First-principles data

Formula & Symmetry & Case & Functional & Result \\
\hline
monoclinic Sc$_2$NiSn & P2$_1$/m & 119Sn Mössbauer spectrum & r2SCAN & Sn Mössbauer isomer shift with respect to CaSnO$_3$ or SnO$_2$ 1.75 mm/s; Sn Mössbauer ΔE$_Q$ -0.84 mm/s; EFG tensor eigenvalue V$_{zz}$ for Sn 10.1 ×10²¹ V/m²; Sn quadrupolar asymmetry parameter η$_Q$ 0.08 \\
Ba12Ag6Sn & Im-3 & 119Sn Mössbauer spectrum & r2SCAN & Sn Mössbauer isomer shift with respect to CaSnO$_3$ or SnO$_2$ 1.93 mm/s; Sn Mössbauer ΔE$_Q$ 0.00 mm/s \\
tetragonal CeNi$_2$Sn$_2$ & I4/mmm & 119Sn Mössbauer spectrum & r2SCAN & Sn Mössbauer isomer shift with respect to CaSnO$_3$ or SnO$_2$ 1.71 mm/s; Sn Mössbauer ΔE$_Q$ -1.07 mm/s; EFG tensor eigenvalue V$_{zz}$ for Sn 12.9 ×10²¹ V/m²; Sn quadrupolar asymmetry parameter η$_Q$ 0.00 \\
U2Rh2Sn & P4/mbm & 119Sn Mössbauer spectrum & r2SCAN & Sn Mössbauer isomer shift with respect to CaSnO$_3$ or SnO$_2$ 1.83 mm/s; Sn Mössbauer ΔE$_Q$ -0.54 mm/s; EFG tensor eigenvalue V$_{zz}$ for Sn 6.54 ×10²¹ V/m²; Sn quadrupolar asymmetry parameter η$_Q$ 0.00 \\
hexagonal NaSnN & P6$_3$mc & 119Sn Mössbauer spectrum & r2SCAN+rVV10 & Sn Mössbauer isomer shift with respect to CaSnO$_3$ or SnO$_2$ 1.96 mm/s; Sn Mössbauer ΔE$_Q$ 1.80 mm/s; EFG tensor eigenvalue V$_{zz}$ for Sn -21.7 ×10²¹ V/m²; Sn quadrupolar asymmetry parameter η$_Q$ 0.00 \\
orthorhombic SnP$_4$O$_{12}$ & Pbcn & 119Sn Mössbauer spectrum & r2SCAN & Sn Mössbauer isomer shift with respect to CaSnO$_3$ or SnO$_2$ -0.29 mm/s; Sn Mössbauer ΔE$_Q$ 0.53 mm/s; EFG tensor eigenvalue V$_{zz}$ for Sn -5.81 ×10²¹ V/m²; Sn quadrupolar asymmetry parameter η$_Q$ 0.83 \\
Li2MgSnBr6 & R3 & 119Sn Mössbauer spectrum & r2SCAN+rVV10 & Sn Mössbauer isomer shift with respect to CaSnO$_3$ or SnO$_2$ 4.26 mm/s; Sn Mössbauer ΔE$_Q$ -0.08 mm/s; EFG tensor eigenvalue V$_{zz}$ for Sn 0.98 ×10²¹ V/m²; Sn quadrupolar asymmetry parameter η$_Q$ 0.00 \\
cubic La$_{12}$Ni$_6$Sn & Im$\bar{3}$ & 119Sn Mössbauer spectrum & r2SCAN & Sn Mössbauer isomer shift with respect to CaSnO$_3$ or SnO$_2$ 1.85 mm/s; Sn Mössbauer ΔE$_Q$ 0.00 mm/s \\
trigonal Sn$_2$Sb$_2$Se$_5$ & P$\bar{3}$m1 & 119Sn Mössbauer spectrum & r2SCAN+rVV10 & Sn Mössbauer isomer shift with respect to CaSnO$_3$ or SnO$_2$ 3.66 mm/s; Sn Mössbauer ΔE$_Q$ 0.03 mm/s; EFG tensor eigenvalue V$_{zz}$ for Sn -0.35 ×10²¹ V/m²; Sn quadrupolar asymmetry parameter η$_Q$ 0.00 \\
hexagonal BaSr$_2$Sn$_6$ & P6/mmm & 119Sn Mössbauer spectrum & r2SCAN & Sn Mössbauer isomer shift with respect to CaSnO$_3$ or SnO$_2$ 2.32 mm/s; Sn Mössbauer ΔE$_Q$ 0.84 mm/s; EFG tensor eigenvalue V$_{zz}$ for Sn -10.1 ×10²¹ V/m²; Sn quadrupolar asymmetry parameter η$_Q$ 0.15 \\
orthorhombic Na$_2$RaSn & Pmmn & 119Sn Mössbauer spectrum & r2SCAN & Sn Mössbauer isomer shift with respect to CaSnO$_3$ or SnO$_2$ 1.96 mm/s; Sn Mössbauer ΔE$_Q$ -0.49 mm/s; EFG tensor eigenvalue V$_{zz}$ for Sn 5.88 ×10²¹ V/m²; Sn quadrupolar asymmetry parameter η$_Q$ 0.09 \\
BaPd2InSn & P4/nmm & 119Sn Mössbauer spectrum & r2SCAN & Sn Mössbauer isomer shift with respect to CaSnO$_3$ or SnO$_2$ 2.02 mm/s; Sn Mössbauer ΔE$_Q$ 0.92 mm/s; EFG tensor eigenvalue V$_{zz}$ for Sn -11.2 ×10²¹ V/m²; Sn quadrupolar asymmetry parameter η$_Q$ 0.00 \\